First-principles data

Formula & Space group & System & Theory & Change in total magnetic moment of the cell on adding one Si atom [Bohr magnetons] \\
\hline
Pt2Ga2Al & P-3m1, trigonal & Si in an interstitial position & r2SCAN meta-GGA & 0.00 \\